DFT results

NbSeS (space group R3m), 2 + 2 superlattice | rVV10 | bulk modulus B: 49 GPa
tetragonal Sr4PdCd3 (space group P4/mmm) | r2SCAN+rVV10 | bulk modulus B: 33 GPa
rhombohedral Ca2Pd3Ge (space group R-3m) | r2SCAN | bulk modulus B: 99 GPa
orthorhombic TaVFe (space group Imma) | r2SCAN | bulk modulus B: 197 GPa
Na4NpSe5 (space group I4/m) | r2SCAN | bulk modulus B: 27 GPa
cubic Ag3VSe4 (space group P-43m) | PET-OMat-S (machine-learned potential) | bulk modulus B: 19 GPa
Fe5B3 (space group I4/mcm) | r2SCAN | bulk modulus B: 226 GPa
monoclinic BaSr2Al2As4 (space group C2/m) | r2SCAN+rVV10 | bulk modulus B: 34 GPa